Zr2N2ClBr (Pmm2) by PBE+D3(BJ) => conventional cell volume 122.9 Å³, number of formula units Z 1
Co$_5$CuGa$_4$ (#123) by MACE-MPA-0 (machine-learned potential) => conventional cell volume 118.8 Å³, number of formula units Z 1, volume per atom 11.88 Å³
Pt$_3$NiSi$_4$ (#6) by PET-OMat-S (machine-learned potential) => conventional cell volume 116.3 Å³, number of atoms in the cell 8
Cd2HgS2Se (Imm2) by PET-MAD-S 1.6 (machine-learned potential) => conventional cell volume 320.9 Å³, number of atoms in the cell 12, volume per atom 26.74 Å³
Fr$_3$IBr$_2$ (#164) by r2SCAN+rVV10 => conventional cell volume (6 atoms) 318.2 Å³
TiO$_2$-II by DFT (r2SCAN) => conventional cell volume 122.5 Å³, number of atoms in the cell 12
Hf$_5$TiC$_5$ (#12) by DFT (r2SCAN) => conventional cell volume 289.7 Å³, number of atoms in the cell 22
Fe$_3$PdNi$_2$ (#12) by DFT (PBEsol) => conventional cell volume 139.8 Å³, number of atoms in the cell 12
LuMoO$_4$ (#2) by DFT (r2SCAN) => conventional cell volume (Z = 2) 149.9 Å³
Rb4SSe (P4/mmm) by DFT (r2SCAN) => conventional cell volume 247.7 Å³, number of formula units Z 1, volume per atom 41.28 Å³
CaMnAs (#129) by HSE06+D3(BJ) (remark: doubtful) => conventional cell volume (6 atoms) 121.2 Å³
LaCuAs (#194) by hybrid DFT (HSE06) => conventional cell volume (Z = 2) 129.1 Å³, volume per atom 21.52 Å³
CuScS$_2$ (#156) by r2SCAN+rVV10 => conventional cell volume 71.64 Å³, number of atoms in the cell 4, volume per atom 17.91 Å³
CeBr$_3$ (#176) by r2SCAN+U => conventional cell volume 250.7 Å³, number of atoms in the cell 8, volume per atom 31.34 Å³
PtPd4AgAu3 (Imm2) by EAM (force field) => conventional cell volume 282.0 Å³, number of formula units Z 2
CdAl$_4$As$_4$Se (#160) by DFT (r2SCAN) => conventional cell volume (hexagonal axes) 714.6 Å³, number of formula units Z 3
LaAlSiH (#109) by DFT (r2SCAN) => conventional cell volume 278.7 Å³, number of atoms in the cell 16
AlSi3C3N (Pm) by SCAN => conventional cell volume 82.64 Å³, number of atoms in the cell 8
CrCoP (Pnma) by DFT (PBEsol) => conventional cell volume (Z = 4) 128.9 Å³
CsRbMg$_2$Bi$_2$ (#99) by MACE-MPA-0 (machine-learned potential) => conventional cell volume (6 atoms) 230.6 Å³
Os$_2$GaP (#4) by MACE-MPA-0 (machine-learned potential) => conventional cell volume (Z = 2) 113.8 Å³, volume per atom 14.22 Å³
LiCaBr$_3$ (#221) by PET-MAD-S 1.6 (machine-learned potential) => conventional cell volume (5 atoms) 178.9 Å³, volume per atom 35.78 Å³
BaSrLuAsO$_6$ (#216) by mBEEF => conventional cell volume (Z = 4) 528.1 Å³
LaNi$_2$Al$_3$ (#63) by DFT (r2SCAN) => conventional cell volume (Z = 4) 403.7 Å³
NaBiS2 (R-3m) by PET-OMAD-S (machine-learned potential) => conventional cell volume (hexagonal axes, Z = 3) 281.9 Å³
ZrTi2N3 (P-3m1) by DFT (r2SCAN) => conventional cell volume (Z = 1) 62.04 Å³
antiperovskite Ca$_3$SnO (#221) by hybrid DFT (HSE06) => conventional cell volume (Z = 1) 112.5 Å³
SiGe (P3m1) by DFT (LDA) => conventional cell volume (12 atoms) 251.4 Å³
Hf2NbS3Te3 (P3m1) by r2SCAN+rVV10 => conventional cell volume (Z = 1) 226.2 Å³
TaCu (#123) by DFT (LDA) => conventional cell volume (Z = 1) 28.24 Å³
PbSi$_3$Ge$_4$ (#156) by DFT (PBEsol) => conventional cell volume (8 atoms) 187.5 Å³, volume per atom 23.44 Å³
PtAu (#187) by revPBE => conventional cell volume 34.28 Å³, number of formula units Z 1, volume per atom 17.14 Å³